Computed values

At the r2SCAN level, a neutral O-site vacancy (V_O) in Ag3PO4 (P-43n) (μ_O at the O-rich limit) shows a formation energy of the unrelaxed defect of 4.01 eV and a change in net magnetic moment of 0.0 μ_B.
At the r2SCAN level, a neutral Nb-site vacancy (V_Nb) in palmierite-type Ba3Nb2O8 (R-3m) (μ_Nb at the Nb-rich limit) shows a formation energy of the unrelaxed defect of 17.79 eV and a change in net magnetic moment of 1 μ_B.
According to r2SCAN+rVV10, a neutral O-site vacancy (V_O) in Te2SO7 (Pmn2_1) (Wyck. 4b, frac. coords. 0.14 0.48 0.36, O-rich environment) has a formation energy of the unrelaxed defect of 3.04 eV and a change in net magnetic moment of 0.0 μ_B.
According to r2SCAN, a neutral N-site vacancy (V_N) in Sr(SCN)2 (C2/c) (μ_N at the N-rich limit) has a formation energy of the unrelaxed defect of 3.94 eV and a change in net magnetic moment of 1 μ_B.
At the r2SCAN level, a neutral Ge vacancy in SrPtGe (P213) (Ge-rich) shows a formation energy of the unrelaxed defect of 3.34 eV and a change in net magnetic moment of 0.0 μ_B.
At the r2SCAN level, a neutral Nb-site vacancy (V_Nb) in NbP (I4_1md) (μ_Nb at the Nb-rich limit) shows a formation energy of the unrelaxed defect of 5.02 eV and a change in net magnetic moment of 0.0 μ_B.
At the r2SCAN level, a neutral O-site vacancy (V_O) in CuWO3F2 (P2_1/m) (4f site (0.12, 0.11, 0.31), under O-rich conditions) (remark: ends as F on O's site beside a vacancy of F) shows a formation energy of the unrelaxed defect of 5.62 eV.
At the r2SCAN+rVV10 level, a neutral Te-site vacancy (V_Te) in GeSb2Te4 (R3m) (3a position, fractional coordinates 0, 0, 0.11, tellurium-rich environment) shows a formation energy of the unrelaxed defect of 1.68 eV and a change in net magnetic moment of 0.0 μ_B.